Computed values

| Formula | Space group | Method | Result |
|---|---|---|---|
| MgBeAl<sub>2</sub>Si<sub>2</sub>N<sub>6</sub> | #7 | DFT-r2SCAN | cell volume V 235.2 Å³; number of atoms in the cell 24 |
| RuGe | #191 | DFT (LDA) | volume of the conventional unit cell (Z = 3) 96.96 Å³; volume per atom 16.16 Å³ |